First-principles data

[HSE06] VNi2S6 (C2/m) (remark: another spin order may be lower): net magnetic moment = 1.00 μB per formula unit
[r2SCAN] NaAg2In5 (Immm): net moment = 0.00 μB/formula unit
[r2SCAN] yttrium sesquiselenide (Y2Se3) (Fddd): total magnetic moment = 0.00 μB/formula unit
[HSE06] wurtz-stannite Cu2HgSiS4: total magnetic moment per formula unit = 0.00 μB